Computed values

CsCaSbI₆ (space group No. 149) by r2SCAN+rVV10 => occupied I 5p band centre relative to the VBM -1.29 eV
K₃AsSe₄ (space group No. 62) by r2SCAN+rVV10 => occupied Se 4p band centre relative to the VBM -1.42 eV
CuCrZrS₄ (space group No. 10) by r²SCAN => occupied S 3p band centre relative to the VBM -3.76 eV
Cu₂ZrTeSe₂ (space group No. 12) by r²SCAN => occupied Te 5p band centre relative to the VBM -3.65 eV, number of electrons in occupied 4p states per Se atom 4.6, occupied Se 4p band centre relative to the VBM -3.64 eV